| compound | symmetry | functional | depth of the opposite-spin VBM below the overall VBM [eV] | energy of the other spin channel's band edge above the conduction band minimum [eV] |
|---|---|---|---|---|
| Ba2EuCl7 | P21/c, #14 | r2SCAN+rVV10 | 0.10 | 4.14 |
| Rb4Y3PuO8 | R-3m | r2SCAN+U | 2.72 | 0.22 |
| TlMnSn2Cl8 | P-1, #2 | r2SCAN+U+rVV10 | 0.00 | 2.33 |
| BaV10O17 | C2/c, #15 | r2SCAN+U | 0.06 | 0.48 |
| V3OF11 | P-1 | r2SCAN+U+rVV10 | 0.15 | 0.09 |
| KNpSnBr6 | P-31c, #163 | r2SCAN+U | 0.58 | 0.63 |
| NiFe2I6Br2 | P-3, #147 | r2SCAN+U+rVV10 | 0.24 | 0.48 |
| lutetium nickelate perovskite | P21/c, #14 | r2SCAN+U | 0.68 | 1.32 |